Formula; Symmetry; Method; Result; measured
digallium pentatelluride; P4/mcc, no. 124; r²SCAN+rVV10; "crystallographic density Dx 5.70 g/cc; energy relative to competing phases 78 meV/atom; cohesive energy 2.86 eV/atom; density of states at the Fermi level 0.34 per eV per atom"; Ga2Te5 (tetragonal, I4/m): density = 5.85 g/cm³
GaHfSe₃; P6₃/mmc, no. 194; r²SCAN+rVV10; "crystallographic density Dx 6.48 g/cc; energy relative to competing phases 0 meV/atom; cohesive energy 4.76 eV/atom"; -